Computed values

Na2PbGeTeSe3 in No. 8
functional: r2SCAN+rVV10
volume of the conventional unit cell: 420.8 Å³
number of formula units Z: 2
volume per atom: 26.30 Å³

Mg2CuZnO4 in No. 123
functional: DFT-r2SCAN
volume of the conventional unit cell (Z = 1): 74.93 Å³

zinc-blende gallium arsenide
functional: PBE+D3(BJ)
volume of the conventional unit cell: 185.1 Å³
number of formula units Z: 4
volume per atom: 23.14 Å³

EuCo2P2 in I4/mmm
functional: PET-OMat-S (machine-learned potential)
remark: doubtful: it relaxed to a cell whose proportions differ from the given one's by over 8%
volume of the conventional unit cell (Z = 2): 155.1 Å³

Rb2Au2SeS3 in Amm2
functional: DFT (LDA)
volume of the conventional unit cell: 405.8 Å³
number of formula units Z: 2

Th2SnPo in No. 227
functional: DFT-r2SCAN
volume of the conventional unit cell: 2180 Å³
number of formula units Z: 16
volume per atom: 34.06 Å³

beta-PbO in Pbcm
functional: r2SCAN+D3(BJ)
volume of the conventional unit cell: 155.1 Å³
number of atoms in the cell: 8
volume per atom: 19.38 Å³

hexagonal lithium potassium sulfate
functional: PBEsol+D3
volume of the conventional unit cell (Z = 2): 193.3 Å³

Sr4Sn2SbP3 in No. 8
functional: DFT-PBEsol
volume of the conventional unit cell: 567.4 Å³
number of formula units Z: 2
volume per atom: 28.37 Å³

MgZn3Se4 in No. 6
functional: DFT-PBEsol
volume of the conventional unit cell (8 atoms): 186.9 Å³

NaY2NbO6 in No. 146
functional: r2SCANh
volume of the conventional unit cell (hexagonal axes): 402.3 Å³
number of formula units Z: 3

Cs5SbS4 in No. 1
functional: r2SCAN+rVV10
volume of the conventional unit cell (10 atoms): 439.1 Å³